Calculated properties

## SnS (Pnma, #62)
HSE06 results
calculated energy gap including spin-orbit interaction: 1.22 eV
lab value: band gap 1.08 eV (300 K, optical absorption)

## Sc10C3Bi4 (I4/mmm)
r2SCAN results
calculated E<sub>g</sub>^SOC: 0.00 eV

## Mg16Cd7SnTe8Se16 (Pm)
HSEsol results
calculated E<sub>g</sub>^SOC: 1.60 eV
calculated density: 4.30 g cm⁻³
energy relative to competing phases: 78 meV per atom

## Hf2ZrNiCu2Ga3 (Amm2)
r2SCAN results
calculated E<sub>g</sub>^SOC: 0.00 eV

## MoPd<sub>4</sub>Pt (P2/m, #10)
r2SCAN results
calculated E<sub>g</sub>^SOC: 0.00 eV

## Hf0.743Zr0.257S2 (P-3m1), random alloy
HSE06 results
calculated E<sub>g</sub>^SOC: 1.78 eV
calculated minimum direct band gap over the sampled k-points: 2.68 eV
calculated E<sub>g</sub> bowing factor: 0.12 eV

## CuAl<sub>x</sub>In<sub>1−x</sub>S<sub>2</sub> (x = 0.75) (I-42d, #122), random mixed crystal
HSE06 results
calculated E<sub>g</sub>^SOC: 2.40 eV
calculated E<sub>g</sub> bowing factor: 1.36 eV

## Ca<sub>3</sub>IrAg (Fmmm, #69)
r2SCAN results
calculated E<sub>g</sub>^SOC: 0.00 eV

## Sr<sub>3</sub>Ta<sub>5</sub>O<sub>15</sub> (P4/mbm, #127)
r2SCAN results
calculated E<sub>g</sub>^SOC: 0.00 eV

## Au6InSn (I4/mmm)
r2SCAN results
calculated E<sub>g</sub>^SOC: 0.00 eV

## HfRhIrAl (F-43m, #216)
r2SCAN results
calculated E<sub>g</sub>^SOC: 0.00 eV

## TiZn<sub>8</sub>Ge<sub>3</sub>Si<sub>4</sub>P<sub>16</sub> (I-4, #82)
r²SCANh results
calculated E<sub>g</sub>^SOC: 1.72 eV
calculated density: 3.71 g cm⁻³
energy relative to competing phases: 46 meV per atom